DFT results

formula	space group	functional	remark	result
PbSn$_2$Ge$_2$Te$_3$SeS	R3m	r2SCAN+rVV10	-	cell volume V (hexagonal axes, 30 atoms) 835.2 Å³; volume per atom 27.84 Å³
cubic zinc sulfide	-	RPBE	-	cell volume V 168.0 Å³; number of formula units Z 4
Ca2C3	Fdd2	r2SCAN	-	unit cell volume 603.6 Å³; number of atoms in the cell 40; volume per atom 15.09 Å³
α-quartz silica	-	PET-OMat-S (machine-learned potential)	-	cell volume (9 atoms) 119.6 Å³
tantalum pentoxide (Ta$_2$O$_5$)	Pmmn	r2SCAN+D3(BJ)	-	conventional cell volume 192.5 Å³; number of formula units Z 2
YGeTaO$_6$	P312	SCAN+rVV10	-	unit-cell volume 108.5 Å³; number of formula units Z 1
ScIn$_2$GaN$_4$	Cm	r2SCAN	-	unit cell volume 184.7 Å³; number of formula units Z 2
GePb2O6	C222	PBE	doubtful	cell volume V 408.4 Å³; number of formula units Z 2
Be2Ta3N4	P63/mmc	r2SCAN	-	unit-cell volume (Z = 2) 167.9 Å³
VCr$_2$B$_4$	Immm	MACE-MPA-0 (machine-learned potential)	-	cell volume V 113.8 Å³; number of formula units Z 2
C15 HfNi$_2$	-	RPBE	-	volume of the conventional unit cell (24 atoms) 342.3 Å³; volume per atom 14.26 Å³
Cu$_2$Pb$_3$Se$_2$Te$_3$	R3m	SevenNet-l3i5 (machine-learned potential)	-	cell volume V (hexagonal axes) 806.8 Å³; number of atoms in the cell 30
ZrAs	F-43m	PBEsol	-	volume of the conventional unit cell 215.2 Å³; number of formula units Z 4
BaSrF$_2$Br$_2$	P4mm	PBEsol	-	unit cell volume 137.1 Å³; number of atoms in the cell 6
Pd$_3$Cd	Pm$\bar{3}$m	r2SCAN	-	unit cell volume 63.81 Å³; number of atoms in the cell 4
La3YO	Pm-3m	BEEF-vdW	-	unit cell volume 141.6 Å³; number of atoms in the cell 5; volume per atom 28.33 Å³
Mg$_3$Al$_2$S$_6$	R3	r2SCAN0	-	volume of the unit cell (hexagonal axes) 750.4 Å³; number of atoms in the cell 33
tetragonal Na2HgSnTe4	I-42m, No. 121	HSE06	-	unit-cell volume (Z = 2) 505.3 Å³
MgY$_2$GeN$_4$	I$\bar{4}$2m	vdW-DF-cx	-	unit cell volume 243.2 Å³; number of atoms in the cell 16; volume per atom 15.20 Å³
K4Cu3NiS5	Pm	r2SCAN	-	volume of the unit cell 737.1 Å³; number of atoms in the cell 26
rubidium aluminate (RbAlO$_2$)	Pna2$_1$	MACE-MPA-0 (machine-learned potential)	-	unit-cell volume 261.0 Å³; number of formula units Z 4
Ti$_2$VC$_3$	Immm	r2SCAN	-	unit cell volume (12 atoms) 116.8 Å³
TiTaO4	P-4m2	PET-OMat-S (machine-learned potential)	-	conventional cell volume (Z = 1) 62.43 Å³
Ca$_5$Ni$_3$	I4/mcm	r2SCAN	-	unit cell volume 788.5 Å³; number of atoms in the cell 32
NaTi$_2$S$_4$	R3m	vdW-DF-cx	-	unit cell volume (hexagonal axes, 21 atoms) 384.3 Å³; volume per atom 18.30 Å³
TcMnB	P6$_2$22	r2SCAN	-	cell volume 192.8 Å³; number of formula units Z 6
Co$_2$RuAl$_4$	R3m	MACE-MPA-0 (machine-learned potential)	-	unit-cell volume (hexagonal axes, 21 atoms) 286.4 Å³; volume per atom 13.64 Å³
SnCdSSe	R3m	PET-OMAD-S (machine-learned potential)	-	volume of the conventional unit cell (hexagonal axes, Z = 3) 275.6 Å³
V$_2$Ta$_3$	R$\bar{3}$m	PBEsol	-	cell volume V (hexagonal axes) 237.4 Å³; number of atoms in the cell 15
B2 YAg	-	PBE+D3	-	unit cell volume (2 atoms) 46.32 Å³
CaMgAu$_2$Sn	F222	PET-MAD-S 1.6 (machine-learned potential)	-	unit cell volume (Z = 4) 456.8 Å³
InGeSbS	P3m1	rev-vdW-DF2	-	volume of the unit cell (Z = 1) 112.9 Å³; volume per atom 28.23 Å³